Within DFT-r2SCAN, MgAl₂GeN₄ (I4̄2m) (at 600 K) is found to have a median free path (heat carriers) of 68 nm, a median speed (heat carriers) of 5.4 km/s and a median lifetime (heat carriers) of 12 ps.
Within DFT-r2SCAN, HfNb₃ (Cmcm) is found to have a colour CIELAB (L*) of 78, a colour CIELAB (a*) of 6, a colour CIELAB (b*) of 5 and a colour CIELAB (C*) of 8.
TiICl₃ (P2₁/m) was studied in DFT-HSE06, where its theoretical least direct gap equals 2.85 eV, its theoretical band gap with spin-orbit coupling equals 2.72 eV and its theoretical least direct gap with spin-orbit coupling equals 2.79 eV.
Ca₂N₂Se (P1̄) was studied in DFT-r2SCAN, where its volume equals 18.5 Å³ per atom.
Within r²SCAN+rVV10, Pm-3m CoAl(110) on P63mc CdS(11-20) (remark: this method failed a lab check: work of separation) is found to have a work of separation of 1.42 J/m².
Bi₂TeI (R3̄m) was studied in HSE06 + spin-orbit coupling, where its undoped conductivity over relaxation time (300 K) equals 8.7 ×10¹⁸ per Ω m s, its undoped conductivity over relaxation time (600 K) equals 12 ×10¹⁸ per Ω m s and its undoped conductivity over relaxation time (900 K) equals 15 ×10¹⁸ per Ω m s.
CuNiV4O12 (C2) was studied in r²SCAN+U, where its elastic constant (C46) equals -8.0 GPa.
Within r²SCAN+rVV10 shifted to the HSE06 gap, C₁₃H₁₁FO₄ (P1̄) is found to have a refractive index at long wavelengths of 1.76, an electronic permittivity of 3.09, a refractive index at 589 nm of 1.83, a birefringence at long wavelengths of 0.430, a birefringence at 589 nm of 0.539 and a Abbe number of 13.
Within DFT-r2SCAN, BaAuZn2Ga (Imm2) is found to have an interband ε2 (0.5 eV) of 57, an interband ε2 (0.75 eV) of 39, an interband ε2 (1 eV) of 50, an interband ε2 (1.25 eV) of 33, an interband ε2 (1.5 eV) of 26 and an interband ε2 (2 eV) of 16.
Within r²SCAN and r²SCAN+rVV10, ordered ZnTe₀.₂₅Se₀.₇₅ (P4̄3m) (remark: signs depend on the cell's orientation) is found to have an ions' part of the Pockels coefficient (r41) of 0.11 pm/V.
Within perturbation theory (r²SCAN), CuAl₃As₂Se₂ (P4̄m2) is found to have an electronic permittivity, as AMSET was given it of 7.6.
The (001) facet of AgHg₂AlS₄ (I4̄2m) (terminated by a half layer of Hg over 2 S) was studied in DFT-r2SCAN, where its surface energy equals 0.19 J/m².
R-3c ZnCO3(10-14) on R-3c ScBO3(10-14) was studied in r²SCAN+rVV10, where its work of separation equals 1.85 J/m², its shortest distance across equals 2.02 Å and its interface dipole equals 0.42 eV.
Within DFT-r2SCAN, La₄NiAu (P2₁/m) is found to have a field gradient Vzz (Ni) of 6.43 ×10²¹ V/m², a quadrupole coupling size (Ni) of 25.2 MHz and a highest NQR line (Ni) of 13.1 MHz.
Interstitial In in PrInO3 (Pnma) was studied in DFT-HSE06 (remark: 4f levels left out), where its transition level above valence band (+3/+1) equals 2.86 eV and its transition level below conduction band (+3/+1) equals 1.34 eV.
Within r²SCAN+U, MnSc₂VO₆ (P1) is found to have an isochoric specific heat at 298 K of 0.656 J/(g K).
Within DFT-HSE06, zinc-blende GeC (F-43m) is found to have a theoretical least direct gap of 4.54 eV.
NbAuAl (P6̄m2) was studied in DFT-r2SCAN, where its unscreened plasma energy of free electrons equals 3.03 eV, its least unscreened plasma energy over polarisations equals 2.91 eV, its lowest plasmon equals 13.89 eV, its sunlight absorbed by an opaque piece equals 46 %, its daylight through a 10 nm film equals 21 % and its width of hyperbolic range equals 0.00 eV.
Within r²SCAN + spin-orbit coupling, orthorhombic SiP is found to have a undoped Seebeck coefficient (a, 900 K) of -625 μV/K, a undoped Seebeck coefficient (b, 900 K) of -757 μV/K and a undoped Seebeck coefficient (c, 900 K) of 269 μV/K.
Within r²SCAN+rVV10, Rb₂SnBi (Pbcm) is found to have a nearest neighbours (Sn–Bi) of 3.03 Å and a nearest neighbours (Rb–Bi) of 3.68 Å.
CaCu₂Ga₂ (P4/nmm) was studied in DFT-r2SCAN, where its mean Bader basin volume (Ca) equals 13.8 Å³, its mean Bader basin volume (Cu) equals 17.7 Å³ and its mean Bader basin volume (Ga) equals 19.0 Å³.
glassy Al₀.₇Si₀.₃OxNy (N/(N+O) = 0.32) was studied in r²SCAN+rVV10 (remark: a learned potential made the glass), where its harmonic heat capacity (100 K) equals 0.207 J/(g K), its harmonic heat capacity (150 K) equals 0.374 J/(g K), its harmonic heat capacity (200 K) equals 0.525 J/(g K), its harmonic heat capacity (250 K) equals 0.653 J/(g K), its harmonic heat capacity (300 K) equals 0.756 J/(g K) and its harmonic heat capacity (400 K) equals 0.903 J/(g K).
BaSrRh₂Ge₂ (P4mm) was studied in r²SCAN+rVV10, where its energy of formation equals -0.75 eV per atom.
Within DFT-r2SCAN, Ta₃NbW₂Cu₂ (Pmm2) is found to have a density of 14.72 g/cm³, a mean distance to the nearest neighbour of 2.739 Å, a lattice constant a of 3.253 Å, a lattice constant b of 6.511 Å, a lattice constant c of 6.021 Å and a mean distance from the Cu site to its 8 nearest neighbours of 2.740 Å.
Within DFT-r2SCAN, Ti₂Co₃Si (P6₃/mmc) (remark: metallic, and in good metals electrons carry most of the heat) is found to have a bulk over shear modulus of 2.18, a longitudinal sound speed of 7.08 km/s, a transverse sound speed of 3.78 km/s, a mean sound speed of 4.22 km/s, a Debye temperature of 548 K and a minimum lattice thermal conductivity of 1.5 W/(m K).
Within r²SCAN+rVV10, BaMn₂Bi₂ (I4/mmm) is found to have a bulk modulus of 40 GPa.
Na₂InBS₄ (I4̄) was studied in DFT-r2SCAN, where its electron mass (in the ab plane) equals 0.38 m_e and its electron mass (along c) equals 0.37 m_e.
Within r²SCAN+rVV10 with HSE06 band edges, ZnSe₂(100) on a ThOS(001) substrate is found to have a valence offset (film less substrate) of 1.44 eV and a conduction offset (film less substrate) of 1.25 eV.
Within DFT-r2SCAN, Sc₃Ag₄Al₂ (C2/m) is found to have a states at the Fermi level per eV per atom of its element (Sc 3d) of 0.99, a states at the Fermi level per eV per atom of its element (Ag 4d) of 0.071 and a states at the Fermi level per eV per atom of its element (Al 3p) of 0.48.
Within DFT-HSE06, C₁₄H₂₆N₂O₁₂Zn (P1̄) is found to have a theoretical band gap of 4.22 eV.
MnNi9Si2 (P4/mmm) was studied in DFT-r2SCAN, where its log moment slope with log volume equals 0.97 and its hydrostatic bulk modulus equals 217 GPa.
Within DFT-PBEsol, ZnPb₂Se₃ (P3̄m1) is found to have a volume of 24.7 Å³ per atom.